Calculated properties

Calculations on BaMg (Pm-3m) with PET-OMAD-S (machine-learned potential) yield a directionally averaged linear coefficient of thermal expansion (CTE) at 300 K of 20.09 ppm/°C, a Grüneisen parameter at 300 K of 0.955, a Cp (300 K) of 49.78 J/(mol K) and a third-law entropy at 298.15 K of 98.10 J/(mol K).

With r2SCAN, we obtain for Ba2Sn4Y3 (No. 14) an energy above the convex hull of 3 meV atom⁻¹, an atomization energy per atom of 4.14 eV atom⁻¹, a D(EF) of 0.21 per eV per atom, a γ_band of 4.41 mJ/(mol K²), a density ρ of 5.73 g/cm³ and a formation energy E_f calculated with spin–orbit coupling (SOC) of -0.864 eV atom⁻¹.

With PBEsol, we obtain for Al4Co (No. 87) a lowest q = 0 optical phonon frequency ν_opt (minus sign if imaginary) of 148.2 cm⁻¹, a directionally averaged linear coefficient of thermal expansion (CTE) at 300 K of 16.03 ppm/°C, a Grüneisen parameter at 300 K of 2.178, a Cp (300 K) of 116.05 J/(mol K) and a third-law entropy at 298.15 K of 129.75 J/(mol K).

With r2SCAN, we obtain for Cu3PtSr4 (No. 25) an energy above the convex hull of 34 meV atom⁻¹, an atomization energy per atom of 3.35 eV atom⁻¹, a D(EF) of 0.44 per eV per atom, a γ_band of 8.40 mJ/(mol K²), a density ρ of 5.52 g/cm³ and a formation energy E_f calculated with spin–orbit coupling (SOC) of -0.269 eV atom⁻¹.

Calculations on AlHLiO (No. 8) with PET-MAD, harmonic, at constant volume, on a structure that the potential relaxed and DFT didn't yield a harmonic vibrational heat capacity at T = 298 K using a machine-learning force field (MLFF) of 60.4 J/(mol K).

With PBEsol+DMFT, we obtain for Ba2NiPdSb2 (No. 187) (+2.4% biaxial strain in the (0001) plane) a γ of 30.888 mJ/(mol K²).

Calculations on MgScZr (No. 129) with r2SCAN yield an energy above the convex hull of 40 meV atom⁻¹, an atomization energy per atom of 3.81 eV atom⁻¹, a D(EF) of 0.94 per eV per atom, a γ_band of 6.63 mJ/(mol K²) and a density ρ of 3.79 g/cm³.

Calculations on Ca2NiSi (No. 38) with r2SCAN yield an energy above the convex hull of 73 meV atom⁻¹, an atomization energy per atom of 3.78 eV atom⁻¹, a D(EF) of 0.39 per eV per atom, a γ_band of 3.64 mJ/(mol K²) and a density ρ of 2.95 g/cm³.

With r2SCAN, we obtain for Nb2WCr (P4/mmm) an energy above the convex hull of 124 meV atom⁻¹, an atomization energy per atom of 5.99 eV atom⁻¹, a D(EF) of 0.86 per eV per atom, a γ_band of 8.08 mJ/(mol K²), a density ρ of 10.98 g/cm³ and a formation energy E_f calculated with spin–orbit coupling (SOC) of 0.100 eV atom⁻¹.

Calculations on CoGa3Ti2 (No. 194) with r2SCAN yield an energy above the convex hull of 52 meV atom⁻¹, an atomization energy per atom of 4.22 eV atom⁻¹, a D(EF) of 0.39 per eV per atom, a γ_band of 5.58 mJ/(mol K²) and a density ρ of 7.01 g/cm³.

With r2SCAN, we obtain for Ag2Ca6Sn7 (No. 12) an energy above the convex hull of 25 meV atom⁻¹, an atomization energy per atom of 3.35 eV atom⁻¹, a D(EF) of 0.27 per eV per atom, a γ_band of 9.6 mJ/(mol K²), a density ρ of 5.08 g/cm³ and a formation energy E_f calculated with spin–orbit coupling (SOC) of -0.613 eV atom⁻¹.

Calculations on AsRh3Y (No. 107) with r2SCAN yield an energy above the convex hull of 39 meV atom⁻¹, an atomization energy per atom of 5.44 eV atom⁻¹, a D(EF) of 0.46 per eV per atom, a γ_band of 5.45 mJ/(mol K²) and a density ρ of 9.11 g/cm³.

With r2SCAN+rVV10, we obtain for AgBaSTe2Y (No. 63) a vib. entropy (50 K) of 42.6 J/(mol K), a vib. entropy (100 K) of 108.6 J/(mol K), a vib. entropy (200 K) of 198.6 J/(mol K), a vib. entropy (298 K) of 255.0 J/(mol K), a vib. entropy (600 K) of 358.2 J/(mol K) and a vib. entropy (1000 K) of 434.4 J/(mol K).

Calculations on Al2MgN4Si (No. 36) with r2SCAN, harmonic, at constant volume yield a molar heat capacity at constant volume at 298 K (harmonic, r²SCAN) of 119.2 J/(mol K).

With r2SCAN, we obtain for RuSc6Sn2 (No. 189) an energy above the convex hull of 32 meV atom⁻¹, an atomization energy per atom of 4.69 eV atom⁻¹, a D(EF) of 0.45 per eV per atom, a γ_band of 9.63 mJ/(mol K²), a density ρ of 4.98 g/cm³ and a formation energy E_f calculated with spin–orbit coupling (SOC) of -0.586 eV atom⁻¹.

With r2SCAN, we obtain for Ag9BaIn4 (No. 140) an energy above the convex hull of 7 meV atom⁻¹, an atomization energy per atom of 2.86 eV atom⁻¹, a D(EF) of 0.45 per eV per atom, a γ_band of 14.7 mJ/(mol K²) and a density ρ of 8.67 g/cm³.